Calculated properties

According to r2SCAN, CaNiSi in Imm2, No. 44 has a cell volume (12 atoms) of 207.0 Å³ and a volume per atom of 17.25 Å³.
At the r2SCAN level, NaCuCl$_{2}$ in R-3m, No. 166 shows a cell volume (hexagonal axes, Z = 3) of 225.7 Å³.
According to r²SCAN+rVV10, Ba$_{2}$EuCl$_{7}$ in P2$_{1}$/c, No. 14 has a cell volume (Z = 4) of 1116 Å³.
According to r²SCAN+rVV10, Mo$_{2}$O$_{2}$I$_{7}$Cl in P1, No. 1 has a cell volume of 357.2 Å³, a number of atoms in the cell of 12 and a volume per atom of 29.77 Å³.